DFT results

Formula	Functional	Remark	Result
AgMg(110)/Si2N2O(110)	r²SCAN+rVV10 with HSE06 band edges	-	Schottky barrier height for electrons 2.96 eV
Nb/ZnTe(001) Schottky junction	r²SCAN with HSE06 band edges	this method failed a lab check: a barrier's change between two contacts on one III–V crystal; this method failed a lab check: a barrier's change between two nitrides or other such compounds on Si or Ge	Schottky barrier height for electrons 1.25 eV; Schottky barrier height for holes 0.709 eV
cubic LaRh2(100)/rhombohedral RbLaO2(10-14)	r²SCAN+rVV10 with HSE06 band edges	this method failed a lab check: a barrier's change between two metals on one substrate	Schottky barrier height for electrons 1.36 eV; Schottky barrier height for holes 3.39 eV
Er3Si5/AlGaSb2(001) Schottky junction	r²SCAN with HSE06 band edges	this method failed a lab check: a barrier's change between two contacts on one III–V crystal; this method failed a lab check: a barrier's change between two nitrides or other such compounds on Si or Ge; 4f levels left out	Schottky barrier height for electrons 0.368 eV; Schottky barrier height for holes 0.480 eV
cubic NiMnSb(100)/tetragonal TeO2(101)	r²SCAN+rVV10 with HSE06 band edges	this method failed a lab check: a barrier's change between two metals on one substrate	Schottky barrier height for electrons 1.86 eV; Schottky barrier height for holes 2.27 eV
monolayer PtS2 on Ta(100)	r²SCAN+rVV10 with HSE06 band edges	the sheet didn't stay whole; this method failed a lab check: a barrier's change between two contacts, against spectra	Schottky barrier height for electrons 2.057 eV; Schottky barrier height for holes 0.593 eV
β′-NbRu(101)/zinc-blende ZnTe(100)	r²SCAN+rVV10 with HSE06 band edges	this method failed a lab check: a barrier's change between two metals on one substrate	Schottky barrier height for electrons 0.68 eV; Schottky barrier height for holes 1.35 eV
tetragonal Mn2Au(001)/trirutile MgTa2O6(100)	r²SCAN+rVV10 with HSE06 band edges	this method failed a lab check: a barrier's change between two metals on one substrate	Schottky barrier height for electrons 0.65 eV; Schottky barrier height for holes 3.79 eV
bcc K(100)/orthorhombic Bi2TeO5(100)	r²SCAN+rVV10 with HSE06 band edges	this method failed a lab check: a barrier's change between two metals on one substrate	Schottky barrier height for electrons -0.21 eV; Schottky barrier height for holes 3.29 eV
HfNi2Ga/ZnTe(001) Schottky junction	r²SCAN with HSE06 band edges	this method failed its lab check	Schottky barrier height for electrons 0.93 eV; Schottky barrier height for holes 1.03 eV
hexagonal V2AlC(0001)/tetragonal FeGa3(111)	r²SCAN+rVV10 with HSE06 band edges	this method failed a lab check: a barrier's change between two metals on one substrate	Schottky barrier height for electrons 0.25 eV; Schottky barrier height for holes 0.67 eV
P4/mmm SrNb4O6(001) on Fd-3m ZnGa2O4(100)	r²SCAN+rVV10 with HSE06 band edges	this method failed a lab check: a barrier's change between two metals on one substrate	Schottky barrier height for electrons 1.42 eV; Schottky barrier height for holes 3.00 eV
cubic Nb3Sn(110)/cubic La2Hf2O7(110)	r²SCAN+rVV10 with HSE06 band edges	this method failed a lab check: a barrier's change between two metals on one substrate	Schottky barrier height for electrons 1.74 eV; Schottky barrier height for holes 4.17 eV
bcc Ta(100)/tetragonal AgGaS2(110)	r²SCAN+rVV10 with HSE06 band edges	this method failed a lab check: a barrier's change between two metals on one substrate	Schottky barrier height for electrons 0.65 eV; Schottky barrier height for holes 1.63 eV
P42/mnm V8N(100) on I4/mmm Ba2ZrO4(001)	r²SCAN+rVV10 with HSE06 band edges	this method failed a lab check: a barrier's change between two metals on one substrate	Schottky barrier height for electrons 0.24 eV; Schottky barrier height for holes 4.37 eV
GaSe monolayer supported on Cu(100)	r²SCAN+rVV10 with HSE06 band edges	this method failed a lab check: a barrier's change between two contacts, against spectra	Schottky barrier height for electrons 0.708 eV; Schottky barrier height for holes 2.28 eV
WN on AlN(0001)	r²SCAN with HSE06 band edges	this method failed its lab check	Schottky barrier height for electrons 2.50 eV; Schottky barrier height for holes 3.11 eV
tetragonal TiAl3(112)/c-BN(110)	r²SCAN+rVV10 with HSE06 band edges	this method failed a lab check: a barrier's change between two metals on one substrate	Schottky barrier height for electrons 2.82 eV; Schottky barrier height for holes 2.98 eV
HfRu/6H-SiC(000-1) Schottky junction	r²SCAN with HSE06 band edges	this method failed its lab check	Schottky barrier height for electrons 1.23 eV; Schottky barrier height for holes 1.67 eV
ScGa3/6H-SiC(0001) Schottky junction	r²SCAN with HSE06 band edges	this method failed its lab check	Schottky barrier height for electrons 0.82 eV; Schottky barrier height for holes 2.09 eV
Ti5Si3/Si(110) Schottky junction, with interfacial Sn	r²SCAN with HSE06 band edges	this method failed a lab check: a barrier's change on adding atoms	Schottky barrier height for electrons 0.217 eV; Schottky barrier height for holes 0.902 eV
amorphous Sc2O3 on InAs	r²SCAN with hybrid band edges	a learned potential made the glass; this method failed its lab check	conduction band step from InAs to Sc2O3 3.276 eV; valence band step from Sc2O3 to InAs 2.265 eV
MoRh3/AlGaN2(0001) Schottky junction	r²SCAN with HSE06 band edges	this method failed its lab check	Schottky barrier height for electrons 2.34 eV; Schottky barrier height for holes 1.84 eV
Hf2Cu/F-terminated diamond(001) Schottky junction	r²SCAN with HSE06 band edges	this method failed its lab check	Schottky barrier height for electrons 0.68 eV; Schottky barrier height for holes 4.62 eV
K(110)/baddeleyite-type HfO2(001)	r²SCAN+rVV10 with HSE06 band edges	-	Schottky barrier height for electrons 0.80 eV
V(110)/La2O3(0001)	r²SCAN+rVV10 with HSE06 band edges	-	Schottky barrier height for electrons 1.00 eV
TaN(11-20) (P-6m2)/cubic BaTe(100)	r²SCAN+rVV10 with HSE06 band edges	this method failed a lab check: a barrier's change between two metals on one substrate	Schottky barrier height for electrons 0.313 eV; Schottky barrier height for holes 1.73 eV
hexagonal Pt2Ge(10-11)/hexagonal AlN(10-10)	r²SCAN+rVV10 with HSE06 band edges	this method failed a lab check: a barrier's change between two metals on one substrate	Schottky barrier height for electrons 2.92 eV; Schottky barrier height for holes 2.73 eV
Sb(0001)/CaO(001)	r²SCAN+rVV10 with HSE06 band edges	-	Schottky barrier height for electrons 3.98 eV
Fm-3m Cu(100) on I4/mmm Ba2ZnN2(001)	r²SCAN+rVV10 with HSE06 band edges	this method failed a lab check: a barrier's change between two metals on one substrate	Schottky barrier height for electrons 0.721 eV; Schottky barrier height for holes 0.463 eV
TaMoN on Si(001)	r²SCAN with HSE06 band edges	this method failed its lab check	Schottky barrier height for electrons 0.50 eV; Schottky barrier height for holes 0.62 eV
IrSi on Si(110), with segregated Pt	r²SCAN with HSE06 band edges	this method failed its lab check	Schottky barrier height for electrons 0.69 eV; Schottky barrier height for holes 0.43 eV